Computed values

Crystal; Symmetry; System; Method; Remark; Result; experiment
WB₂ (0001)/Sr₃Sn₂O₇ (001) Schottky contact; -; -; r2SCAN+rVV10 with HSE06 band edges; this method failed a lab check: a barrier's change between two metals on one substrate; "n-type barrier height 0.35 eV; p-type barrier height 3.78 eV"; -
Y₂TeH₄; R3̄m, rhombohedral; in the unit cell of La₂TeH₄; PBEsol; without LO-TO splitting; highest phonon wavenumber at q = 0 (without LO–TO splitting) 928 cm⁻¹; -
BaMgGe; P2₁3, cubic; -; mBEEF; doubtful: it includes the strain energy of another functional's geometry; formation enthalpy -0.5 eV atom⁻¹; -
Hf₂Co₂In; Immm, orthorhombic; -; r2SCAN; -; "shortest Co–Co distance 2.18 Å; distance between the nearest cobalt and indium atoms 2.63 Å; distance between the nearest hafnium and cobalt atoms 2.70 Å"; -
Dy₂Tc₂O₇; Fd3̄m, cubic; -; r2SCAN; 4f levels left out; "E above hull 0.0 meV atom⁻¹; density 7.90 g/cm³; net moment of the non-4f electrons 0.00 μB per formula unit"; -
Sr3Pd4Sn4; Immm; -; r2SCAN; -; "L* value 78; CIE 1976 a* coordinate 1; b* 10; chroma C* 10"; -
Tl₄H₄TeSe₃; P1, triclinic; -; rVV10; -; formation enthalpy 0.0 eV atom⁻¹; -
IrSi (010)/SiC (111)B (F4̄3m) junction; -; -; r2SCAN+rVV10; this method failed a lab check: work of separation; work of separation 4.51 J/m2; -
In3AlAs4; P-43m; As on In's site; r2SCAN+rVV10 with HSE06 band edges; -; "unpaired-electron count n_unp at a net charge of +2 0.00; unpaired-electron count n_unp at a net charge of +1 1; unpaired-electron count n_unp at a net charge of 0 0.00"; -
Ca₇(CN₂)₃F₈; P2₁/m, monoclinic; -; r2SCANh; -; "calculated min. direct gap 5.45 eV; density 2.74 g/cm³; decomposition energy (negative if stable) 16 meV atom⁻¹"; -
YPaTc₂; Fm3̄m, cubic; -; r2SCAN; -; volume 20 Å³/atom; -
MgP4; P21/c; Se on P's site, site 4e at 0.25 0.21 0.75; r2SCAN with HSE06 band edges; -; "E(0/+) - E_VBM 1.06 eV; E_CBM - E(0/+) 0.14 eV"; -
GeSb₂Te₄; R3m, rhombohedral; Ga_Ge center; r2SCAN+rVV10 with HSE06 band edges; further charges may be stable; "E(−/+) - E_VBM 0.04 eV; E_CBM - E(−/+) 0.36 eV"; -
hexagonal HgO; -; -; r2SCAN+rVV10; -; "average Hg Bader charge 0.97 e; average O Bader charge -0.97 e"; -
Sr₂CaIn₂Bi₄; C2/m, monoclinic; -; r2SCAN+rVV10; -; "average Sr Bader charge 1.40 e; average Ca Bader charge 1.37 e; average In Bader charge 0.11 e; average Bi Bader charge -1.10 e"; -
Na₃BiO(OH)₄·2H₂O; P1̄, triclinic; electron transport; HSE06 with spin–orbit coupling; -; "S (600 K, doping 1e+18 cm⁻³) -684 uV/K; S (600 K, doping 1e+19 cm⁻³) -485 uV/K; S (600 K, doping 1e+20 cm⁻³) -287 uV/K; S (600 K, doping 1e+21 cm⁻³) -87 uV/K"; -
Mg₂Sc₂Hf; I4/mmm, tetragonal; -; OFR2; -; volume 23 Å³/atom; -
ScPt (110)/SnO₂ (110) junction, lattice match 3; -; -; r2SCAN+rVV10; this method failed a lab check: work of separation; work of separation 2.42 J/m2; -
Hf₄C₃; R3̄m, rhombohedral; (101̄1) face, 14.1 Å thick film; N12; -; E_vac − E_F 4.0 eV; -
CaSiN₂; Pbca, orthorhombic; Si_N center, 8c position, (x, y, z) = (0.15, 0.72, 0.04); r2SCAN with HSE06 band edges; further charges may be stable; emission FWHM at room temperature for hole capture in charge state -1 0.55 eV; -
Mg₂SnS₃; P3̄m1, trigonal; -; PBEsol; -; bulk elastic modulus 72 GPa; -
zinc-blende ZnTe; -; Cr_Zn center; HSE06; -; "E(0/+) - E_VBM 0.11 eV; E_CBM - E(0/+) 2.21 eV; E(−/0) - E_VBM 1.29 eV; E_CBM - E(−/0) 1.03 eV"; ZnTe (F-43m): defect level above the valence band = 1.4 eV (for Cr, acceptor (-/0), substitutional on cation site)
InGa2As3; Cc; O on As's site, site 4a at 0.36 0.41 0.11; r2SCAN+rVV10 with HSE06 band edges; -; emission FWHM at room temperature for hole capture in charge state -1 0.27 eV; -
ordered Mg₁.₅Zn₄.₅Al; Immm, orthorhombic; -; r2SCAN; -; DOS at E_F 0.28 per eV per atom; -